First-principles data

r²SCAN predicts that MgMn6Ge6 [Immm] has a (ρλ)_max (worst transport axis) of 96.9 ×10⁻¹⁶ Ω m².
r²SCAN predicts that rock-salt YP [Fm-3m] (remark: without LO-TO splitting) has an ω_max(Γ) of 237 cm⁻¹.
r2SCAN + SOC gives p-type conduction in monoclinic TlHP2O7 [P21/c] (remark: The holes are so heavy that they may hop rather than move in bands, which the calculation assumes) a thermopower at 900 K for a doping level of 1e+18 cm⁻³ of 819 μV K⁻¹, a thermopower at 900 K for a doping level of 1e+19 cm⁻³ of 621 μV K⁻¹, a thermopower at 900 K for a doping level of 1e+20 cm⁻³ of 422 μV K⁻¹ and a thermopower at 900 K for a doping level of 1e+21 cm⁻³ of 220 μV K⁻¹.
r2SCAN+U gives Sr2InMoO6 [P21/c] a ΔE_hull of 8 meV per atom and a volumetric mass density of 6.03 g cm⁻³.
r²SCAN gives Ca2NF [Fd-3m] a constant-volume temperature coefficient of the bandgap at room temperature of -0.93 meV/K, a constant-volume zero-point band-gap renormalisation of -466 meV and an electron-phonon renormalization of the band gap at room temperature (fixed lattice) of -638 meV.
HSE06 gives monoclinic NaMnSn2Cl8 [P2/m] a calculated band-gap energy of 0.0 eV.
r2SCAN+rVV10 shifted to the HSE06 gap predicts that monoclinic C2H2F3KO4S [P21/c] has a refractive index n at 35° from [100] (λ = 589 nm) of 1.45, a RI at 589 nm (along b) of 1.45 and a refractive index n for 589 nm light polarised at 18° to the c axis of 1.47.
r²SCAN gives trigonal CaAgGaF6 [P-31c] a high-frequency dielectric constant ε_∞ of 2.27, a refractive index of 1.51, a birefringence magnitude of 0.037, a normal-incidence reflectivity from ε_∞ of 0.041, a high-frequency polarizability α_∞ of 9.21 Å³ per formula unit and an ω_LO,max of 540 cm⁻¹.